Simulation summary

r²SCAN run on ordered Hg0.25Cd0.75S0.75Te0.25 in #156 finished: density = 5.663 g cm⁻³, average nearest-neighbor distance ⟨d_NN⟩ = 2.590 Å, a = 4.290 Å, cell parameter along the c axis = 14.01 Å, mean distance between the cadmium site and the 4 closest atoms = 2.645 Å
r²SCAN+rVV10 run on Ba3La3ScTe8 in #166 finished: real part of the dielectric constant at a wavelength of 633 nm = 5.6, ε_2 at 633 nm = 0.96
r²SCAN + spin-orbit coupling run on Sr2CrO5 in #12, holes (remark: The undoped crystal's own electrons and holes change the coefficient by 10 μV/K or more up to 10¹⁹ per cm³ at 900 K, and the second set's often at heavier doping and lower temperature too. Those values hang on the gap, and on giving electrons and holes the same relaxation time. r2SCAN usually makes a gap too narrow. HSE06 gives these bands a gap of 2.13 eV) finished: S (300 K, doping 1e+18 cm⁻³) = 701 μV/K, S (300 K, doping 1e+19 cm⁻³) = 503 μV/K, S (300 K, doping 1e+20 cm⁻³) = 306 μV/K, S (300 K, doping 1e+21 cm⁻³) = 111 μV/K
PBEsol + spin-orbit coupling run on D022 TaNi3 in #139 finished: temperature coefficient of resistance (TCR) at room temperature = 0.37 % per K, electrical resistivity at 77 K = 1.2 uOhm cm, ρ_wire (8 nm, 300 K, best of three axes) = 19 uOhm cm, electronic mean free path λ at room temperature weighted by contribution to the current = 14 nm, Drude relaxation time at room temperature = 28 fs, electronic part of the thermal conductivity at room temperature derived from the electrical resistivity via the W–F law = 75 W m⁻¹ K⁻¹
r²SCAN+rVV10 run on Cs2AgAcI6 in P-3m1 finished: main component V_zz of the EFG tensor at Ac = -7.24 ×10²¹ V/m², η of the EFG at Ac = 0.00, main component V_zz of the EFG tensor at I = 8.75 ×10²¹ V/m², η of the EFG at I = 0.87, magnitude of C_Q(I) = 146 MHz, highest-frequency I NQR line = 39.3 MHz
r²SCAN run on Bi2(SO4)3 in #15 finished: single-crystal elastic constant C11 = 97.8 GPa, single-crystal elastic constant C12 = 20.4 GPa, single-crystal elastic constant C13 = 14.8 GPa, single-crystal elastic constant C22 = 126 GPa, single-crystal elastic constant C23 = 19.4 GPa, single-crystal elastic constant C33 = 54.1 GPa
r²SCAN run on CaLa2Au2 in #127 finished: mean Bader charge on lanthanum atoms = 1.32 e, mean Bader charge on gold atoms = -1.81 e
r²SCAN run on CsCoF3 in #194, (11-20) facet, 9.3 Å slab finished: surface EA = 3.55 eV
r²SCAN run on Ca5Ga in P4/mmm finished: bulk modulus B = 22 GPa
HSE run on Na3LiMn2Br4Cl4 in Pm finished: bulk modulus B = 16 GPa
r²SCAN+U run on V2OF5 in #7 finished: N_v at room temperature = 5.9e+20 cm⁻³, splitting between the top valence band and the next same-spin band = 0.00 eV, energy spacing ΔE between the α- and β-spin valence-band tops = 2.78 eV
HSE run on HfZrO4 in Pc, Sr on Hf's site next to Ti on Hf's site, an ordered alloy (remark: the host may rearrange around Sr_Hf–Ti_Hf(0)) finished: (0/-2) defect level above the top of the valence band = 1.38 eV, (0/-2) defect level below the bottom of the conduction band = 4.21 eV
r²SCAN+rVV10 with HSE06 band edges run on KCdSb in #129, Sb_{i}, growth conditions giving the lowest defect formation energy finished: formation energy with the Fermi level at midgap = 2.17 eV
r²SCAN run on AlIr2O6 in #136 finished: shear modulus G = 125 GPa, Young's modulus = 325 GPa
r²SCAN+rVV10 run on P63/mmc CrSb (10-10) deposited on I41/a SrZnF4 (101) finished: shortest distance across the interface = 1.94 Å, interfacial dipole shift = -0.10 eV
SevenNet-l3i5 (machine-learned potential) run on MgBi2O6 in #12 (remark: without LO-TO splitting) finished: highest Γ-point phonon frequency = 631 1/cm